formula; space group; method; remark; result
CdPbTeO6; P312; MS0; -; "unit cell volume 123.6 Å³; number of atoms in the cell 9"
LaAu2Al2; P4/nmm; DFT (r2SCAN); -; unit cell volume (Z = 2) 208.0 Å³
Pb5Mn3O12; R3; r2SCAN+U; -; "unit cell volume (hexagonal axes, 60 atoms) 805.8 Å³; volume per atom 13.43 Å³"
Cs2NiO3; Cmce; DFT (r2SCAN); -; unit cell volume (Z = 8) 1040 Å³
CuAu-ordered copper aluminum diselenide; P-4m2; sX-LDA; -; unit cell volume (4 atoms) 84.73 Å³
ScNiO3; P4mm; DFT (LDA); -; unit cell volume (5 atoms) 50.17 Å³
Lu2RuAgC; P4/mmm; vdW-DF2; -; unit cell volume (5 atoms) 97.26 Å³
CuPt-ordered In2AsSb; R3m; r2SCAN+D3(BJ); -; "unit cell volume (hexagonal axes) 376.1 Å³; number of formula units Z 3; volume per atom 31.34 Å³"
CdZnSSe; R3m; Stillinger-Weber (force field); -; "unit cell volume (hexagonal axes) 1135 Å³; number of formula units Z 12"
ThPtGe; P63mc; DFT-PBEsol; -; "unit cell volume 127.0 Å³; number of formula units Z 2"
Cs3MgBr6; Cmc21; r2SCAN+rVV10; -; "unit cell volume 1744 Å³; number of atoms in the cell 40"
NiZnAs; P4/nmm; GAM; -; unit cell volume (Z = 2) 89.35 Å³
NbW2Ge6; C222; DFT-PBEsol; -; unit cell volume (Z = 2) 273.9 Å³
Nb2Te3; C2/m; DFT (r2SCAN); doubtful: it relaxed to a cell whose proportions differ from the given one's by over 8%; unit cell volume (20 atoms) 538.9 Å³
FePt2Ni; P4/mmm; EAM (force field); -; unit cell volume (Z = 1) 50.90 Å³
Rb5FeO4; Pmn21; DFT (r2SCAN); -; "unit cell volume 444.2 Å³; number of formula units Z 2; volume per atom 22.21 Å³"
CrFe4Pt; F-43m; DFT-PBEsol; doubtful; unit cell volume (24 atoms) 282.0 Å³
Cs3Cr2H3F6; P3m1; r2SCAN+rVV10; -; unit cell volume (14 atoms) 240.1 Å³
Mg2YAs2; P-3m1; DFT (r2SCAN); -; unit cell volume (Z = 1) 111.0 Å³
Mn4Co3Ni; I4/mmm; MEAM (force field); -; unit cell volume (16 atoms) 182.6 Å³
LiMgAlS3; Cc; DFT (r2SCAN); -; "unit cell volume 500.9 Å³; number of formula units Z 4"
KF5; Imm2; r2SCAN+rVV10; -; unit cell volume (12 atoms) 179.3 Å³
ordered Ga1.5Al0.5NP; R3m; PET-OMat-S (machine-learned potential); -; "unit cell volume (hexagonal axes) 384.7 Å³; number of atoms in the cell 24"
strontium trisulfide; Pc; DFT (r2SCAN); -; "unit cell volume 201.6 Å³; number of atoms in the cell 8; volume per atom 25.20 Å³"
Cu2NiSn; F-43m; DFT (r2SCAN); -; unit cell volume (Z = 4) 215.2 Å³
InSn; P4/mmm; DFT (r2SCAN); -; "unit cell volume 53.77 Å³; number of atoms in the cell 2; volume per atom 26.89 Å³"
cubic indium nitride; -; vdW-DF3-opt2; -; unit cell volume (8 atoms) 126.9 Å³
ordered In0.4Ga0.2Al0.4Sb; Cm; rSCAN; -; "unit cell volume 631.3 Å³; number of atoms in the cell 20; volume per atom 31.56 Å³"
half-Heusler TiCoAs; -; DFT (LDA); -; "unit cell volume 166.0 Å³; number of formula units Z 4"
GaAsO3; R3m; DFT-PBEsol; -; "unit cell volume (hexagonal axes) 186.5 Å³; number of atoms in the cell 15"
yttrium oxychloride; R-3m; optB86b-vdW; -; "unit cell volume (hexagonal axes) 344.3 Å³; number of formula units Z 6"
Na4Li2ZnGa2; Cm; PET-OMat-S (machine-learned potential); -; unit cell volume (18 atoms) 430.3 Å³